Y6O5F8 [C222, No. 21] / r2SCAN / spontaneous electric polarisation (P_s) 0.0 μC/cm²
CoIn2SnO6 [R3, No. 146] / r2SCAN+U / spontaneous electric polarisation (P_s) 86.6 μC/cm² / switching energy barrier ΔE (upper limit) 126 meV per atom
Bi2ZnTiO6 [Cm] / r2SCAN+rVV10 / spontaneous electric polarisation (P_s) 154 μC/cm² / switching energy barrier ΔE (upper limit) 134 meV per atom / upper bound to the double-well depth of the polar distortion 134 meV per atom / ideal polarisation reversal field (upper limit) 22.8 MV/cm / nonpolar reference energy per atom above the polar state 134 meV per atom